First-principles data

With r²SCAN+SOC, we obtain for electrons in KNOF2 (space group Pnma) (remark: The electrons are so heavy that they may hop rather than move in bands, which the calculation assumes) a highest power factor over relaxation time (300 K) of 9.3 ×10¹⁰ W/(m K² s), a highest power factor over relaxation time (600 K) of 11 ×10¹⁰ W/(m K² s) and a highest power factor over relaxation time (900 K) of 10 ×10¹⁰ W/(m K² s).
Calculations on Y2Cu2Te (space group P-6m2) with DFT-r2SCAN yield an energy of formation of -0.8 eV per atom.
Calculations on cubic Cs2HfBr6 with PET-OMAD-S (machine-learned potential) yield a volume of 35 Å³ per atom.
Calculations on the (100) face of orthorhombic Sb2Se3 (space group Pnma) (top layer Se, then Sb) with r²SCAN+rVV10 yield an outer atoms move out from slab middle (Se) of 0.05 Å.
With r²SCAN+D3(BJ), we obtain for C7H3ClN2O2 (space group P-1) (+2.25% biaxial strain in the (001) plane, other dimensions held) a hole mass (harmonic mean over directions) of 3.755 m_e, an energy relative to the unstrained cell of 0.755 meV/atom and a mean in-plane stress, positive in tension of 0.414 GPa.
With DFT-r2SCAN, we obtain for tetragonal SrPdAl3 (space group I4mm) a field gradient Vzz (Sr) of 3.67 ×10²¹ V/m², a field gradient's asymmetry (Sr) of 0.00, a quadrupole coupling size (Sr) of 27.0 MHz, a highest NQR line (Sr) of 4.51 MHz, a field gradient Vzz (Pd) of -1.36 ×10²¹ V/m² and a field gradient's asymmetry (Pd) of 0.00.
Calculations on trigonal TlMnFeCl6 (space group P312) with DFT-HSE06 yield a sizes of the largest moments within atomic spheres (Mn) of 4.48 μB and a sizes of the largest moments within atomic spheres (Fe) of 4.11 μB.
Calculations on B1 NaCl (evaluated at temperature T = 300 K) with DFT-r2SCAN yield a lattice thermal conductivity of 6.3 W/(m K), an isotopically pure lattice thermal conductivity of 6.4 W/(m K), a lattice thermal conductivity in 100 nm grains of 4.9 W/(m K), a lattice thermal diffusivity of 3.5 mm²/s, an isochoric heat capacity of 1.80 MJ/(m³ K) and a heat capacity weighted anharmonic linewidth percent of frequency of 3.4. As measured, it has a thermal conductivity of 7 W/(m K) (255 K).